Compound & Symmetry & Method & Result \\
\hline
triclinic Br5 Cl1 K1 Mg1 Sb1 & P1 & HSE & unit cell volume 313.0 Å³; number of formula units Z 1 \\
monoclinic As6 B5 Ga1 & Cm & GGA-PBE & unit cell volume (24 atoms) 367.8 Å³ \\
PbGeAs2 & R3m & PBE+D3(BJ) & unit cell volume (hexagonal axes) 360.0 Å³; number of formula units Z 3 \\
orthorhombic Mo2 Si8 Ta1 W1 & Pmmm & GGA-PBEsol & unit cell volume (12 atoms) 162.8 Å³ \\